DFT results

[DFT (r2SCAN)] TlAsTeO6 (space group P312): shear modulus of elasticity = 31 GPa, Young's modulus = 80 GPa
[DFT (r2SCAN)] Ni-Ir-Zn-Al compound NiIrZnAl (space group R3m, #160): shear modulus of elasticity = 58.1 GPa, Young's modulus = 159 GPa